According to GGA-PBE, Ga3P2As [Imm2, #44] has a volume of the unit cell of 261.0 Å³ and a number of atoms in the cell of 12.
At the PBE+D4 level, MgLi2O2 [P-3m1, #164] shows a volume of the unit cell of 42.75 Å³, a number of atoms in the cell of 5 and a volume per atom of 8.550 Å³.
According to PET-OMat-S (machine-learned potential), PdPtNi6 [P4/mmm, #123] has a volume of the unit cell of 96.45 Å³ and a number of formula units Z of 1.
At the r²SCAN+SOC level, V4NbSi4 [I4/m] shows a volume of the unit cell of 254.1 Å³, a number of formula units Z of 2 and a volume per atom of 14.12 Å³.
According to HSE06+D3, zinc-blende GaN [F-43m, #216] has a volume of the unit cell of 89.04 Å³ and a number of atoms in the cell of 8.
At the GGA-PBEsol level, Sn2BiSbSe5 [Cm, #8] shows a volume of the unit cell of 503.3 Å³, a number of formula units Z of 2 and a volume per atom of 27.96 Å³.
According to HSE, In2Ga2NAs3 [Cm, #8] has a volume of the unit cell (Z = 2) of 350.6 Å³.
According to LDA, Fe3Cu [Pm-3m, #221] has a volume of the unit cell (Z = 1) of 41.70 Å³ and a volume per atom of 10.42 Å³.
At the GFN1-xTB (tight binding) level, BiTe [Fm-3m, #225] shows a volume of the unit cell of 244.8 Å³ and a number of atoms in the cell of 8.
At the r²SCAN level, Sc6CoBi2 [P-62m, #189] shows a volume of the unit cell of 205.3 Å³ and a number of formula units Z of 1.
According to LAK, Ti2V2Ir [I4/mmm, #139] has a volume of the unit cell of 150.3 Å³ and a number of formula units Z of 2.
According to LDA, ordered ZnS0.5Se0.5 [P3m1, #156] has a volume of the unit cell of 82.27 Å³, a number of atoms in the cell of 4 and a volume per atom of 20.57 Å³.
According to GGA-PBEsol, Au2CuSn3 [P-3m1, #164] has a volume of the unit cell (12 atoms) of 252.5 Å³.
According to optPBE-vdW, CoCuSb [F-43m, #216] has a volume of the unit cell (Z = 4) of 209.4 Å³.
According to r²SCAN, wolframite-type GaTaO4 [P2/c, #13] has a volume of the unit cell of 127.2 Å³, a number of formula units Z of 2 and a volume per atom of 10.60 Å³.
According to PET-MAD-S 1.6 (machine-learned potential), Ga5N4P [R3m] has a volume of the unit cell (hexagonal axes, Z = 3) of 385.2 Å³ and a volume per atom of 12.84 Å³.
At the HSE level, LiSrP [P4/nmm, #129] shows a volume of the unit cell of 129.7 Å³ and a number of atoms in the cell of 6.
According to PET-MAD-S 1.6+D3(BJ) (machine-learned potential), LuAt3 [Cmcm] has a volume of the unit cell of 640.9 Å³, a number of formula units Z of 4 and a volume per atom of 40.06 Å³.
According to MACE-MPA-0 (machine-learned potential), Sc2HfAlC [P4/mmm, #123] has a volume of the unit cell of 89.45 Å³ and a number of atoms in the cell of 5.
According to rev-vdW-DF2, Ba2MgZnN [P4/mmm, #123] has a volume of the unit cell of 135.6 Å³ and a number of formula units Z of 1.
According to r²SCAN, TeO3 [Fd-3m, #227] has a volume of the unit cell (Z = 16) of 1000 Å³.
At the PBE+U level, K8CrO6 [P63cm, #185] shows a volume of the unit cell of 638.7 Å³ and a number of formula units Z of 2.
At the GGA-PBE level, H2Si2O3 [P321] shows a volume of the unit cell of 127.3 Å³ and a number of atoms in the cell of 7.
At the SevenNet-l3i5 (machine-learned potential) level, Nb3MnFe2 [P4/mmm, #123] shows a volume of the unit cell of 85.46 Å³, a number of formula units Z of 1 and a volume per atom of 14.24 Å³.